Calculations on the (110) facet of NiSb2F8 (C2/c, No. 15) (top layer 2 F, then Sb) with r²SCAN+U yield a filled surface states above valence top of 0.10 eV and a tensile surface stress averaged over directions of -0.1 N/m.
With r2SCAN, we obtain for the (201) facet of Y2Be2GeO7 (P-421m, No. 113) (top layer a half layer of O, then a half layer of O and O) a filled surface states above valence top of 0.60 eV, an empty surface states below conduction bottom of 0.57 eV and a tensile surface stress averaged over directions of 1.8 N/m.
Calculations on the (10-10) facet of LaInO3 (P63/mmc, No. 194) (top layer InO2, then La2O2) with r2SCAN yield a filled surface states above valence top of 0.34 eV and a tensile surface stress averaged over directions of 1.1 N/m.
Calculations on the (001) facet of BaCu2Si2O7 (Pnma, No. 62) (top layer 2 O, then BaO2 (out of BaSi2O2), O, 2 Si (out of BaSi2O2) and 2 Cu) with r2SCAN yield a filled surface states above valence top of 0.41 eV, an empty surface states below conduction bottom of 0.45 eV and a tensile surface stress averaged over directions of -0.1 N/m.
With r2SCAN, we obtain for the (001) facet of RbLaF4 (Pnma, No. 62) (top layer Rb, then F) a filled surface states above valence top of 0.18 eV and a tensile surface stress averaged over directions of 0.1 N/m.
With r2SCAN, we obtain for the (011) surface of Y2WO6 (P212121) (ending in half a plane of O over O) a filled surface states above valence top of 0.46 eV, an empty surface states below conduction bottom of 0.17 eV and a tensile surface stress averaged over directions of 1.0 N/m.
With r2SCAN, we obtain for the (0001) facet of SrGeTeO6 (P312, No. 149) (top layer a half layer of Sr, then 3 O) a filled surface states above valence top of 0.29 eV and a tensile surface stress averaged over directions of -1.1 N/m.
Calculations on the (10-1) facet of Ca4GaNbO8 (P21/c, No. 14) (top layer NbO2, then Ca) with r2SCAN yield a filled surface states above valence top of 0.62 eV and a tensile surface stress averaged over directions of 0.9 N/m.
With r2SCAN, we obtain for the (010) facet of Ca3IrO6 (P21/c, No. 14) (top layer O, then O) a filled surface states above valence top of 0.51 eV and a tensile surface stress averaged over directions of -0.2 N/m.
With r²SCAN+U, we obtain for the (010) facet of BaCo3O6 (C2/m, No. 12) (top layer CoO2, then BaCoO2) a filled surface states above valence top of 0.37 eV, an empty surface states below conduction bottom of 0.27 eV and a tensile surface stress averaged over directions of -1.1 N/m.
With r²SCAN+U, we obtain for the (11-20) facet of CrF3 (R-3c, No. 167) (top layer 2 F, then F) a filled surface states above valence top of 0.70 eV, an empty surface states below conduction bottom of 0.23 eV and a tensile surface stress averaged over directions of -0.2 N/m.
With r²SCAN+U, we obtain for the (01-1) facet of Sc2V3O8 (P-1, No. 2) (top layer O, then O and ScV) a filled surface states above valence top of 0.47 eV and a tensile surface stress averaged over directions of 1.8 N/m.
With r2SCAN, we obtain for the (001) facet of LuTa3O9 (P21/m, No. 11) (top layer 2 O, then Lu) a filled surface states above valence top of 0.51 eV and a tensile surface stress averaged over directions of -2.8 N/m.